We ran MS0 on HfOI2 in R3m, rhombohedral (remark: doubtful: it includes the strain energy of another functional's geometry) and found that its formation energy per atom is -1.78 eV atom⁻¹.
When hafnon (hafnium silicate) is calculated with r2SCAN meta-GGA, the clamped-ion dielectric permittivity ε(∞) is 3.70, the ionic part of the relative permittivity is 7.93, the refr. index is 1.92, the birefringence δ is 0.053, the optical reflectivity at photon energies below Eg is 0.100 and the electronic polarizability is 7.32 Å³ per formula unit. Experimentally, HfSiO4 (phase not stated) has an electronic permittivity of 3.8.
When Te0.7Sb0.22Ge0.08 glass is calculated with r²SCAN with HSE06's shift (remark: a learned potential made the glass), the optical constant n at 1550 nm is 4.935.
When CsRb2UO4 in C2/m, monoclinic is calculated with r²SCAN+U, the 5p-projected electron count per Cs site in the occupied bands is 5.9, the cesium 5p band centre (filled states only, valence band top at zero) is -8.81 eV, the 4p-projected electron count per Rb site in the occupied bands is 5.9, the rubidium 4p band centre (filled states only, valence band top at zero) is -11.59 eV, the 6d-projected electron count per U site in the occupied bands is 1.7 and the uranium 6d band centre (filled states only, valence band top at zero) is -3.51 eV.
When tin (Sn) in Cmcm, orthorhombic is calculated with r2SCAN meta-GGA (remark: doubtful: the gap is so narrow that the bands may be crossed or inverted), the calculated energy band gap is 0.11 eV. Measurements on Sn (α (gray tin), Fd-3m) find a band gap of 0.0 eV (zero-gap).
When Cs3RbSe2 in P-4m2 is calculated with DFT-LDA, the formation energy per atom is -1.09 eV atom⁻¹.
When Ta4N3 in I4/mmm (+2.4% uniaxial strain along [001]) is calculated with HSE06 hybrid DFT, the calculated energy band gap is 0.00 eV.
When MgCu5Zn2 in P4/mmm, tetragonal is calculated with r2SCAN meta-GGA, the volume-normalised absorption cross-section of a small spherical particle in water over 400–700 nm is 29 μm²/μm³ and the volume-normalised absorption cross-section of a small spherical particle in water over 700–1350 nm is 0.63 μm²/μm³.
When CsTlZrCl6 in P-31c, trigonal is calculated with r²SCAN+rVV10, the mean Bader atomic volume of cesium is 38.6 Å^3, the mean Bader atomic volume of thallium is 33.7 Å^3, the mean Bader atomic volume of zirconium is 11.7 Å^3 and the mean Bader atomic volume of chlorine is 34.6 Å^3.
When C26H10F2N4Se2 in P-1, triclinic is calculated with r²SCAN+rVV10, the K0 is 14 GPa.
We ran DFT (PBE) on lithium lutetium fluoride (LiLuF4) in I41/a, tetragonal and found that its K0 is 82 GPa. In experiments on LiLuF4 (I41/a), the bulk modulus is 85 GPa (tetragonal I4_1/a, Birch-Murnaghan fit to experimental P-V data).
When MgCoIn2 in Imm2, orthorhombic is calculated with r2SCAN meta-GGA, the mean Bader atomic volume of magnesium is 8.3 Å^3, the mean Bader atomic volume of cobalt is 19.5 Å^3 and the mean Bader atomic volume of indium is 27.0 Å^3.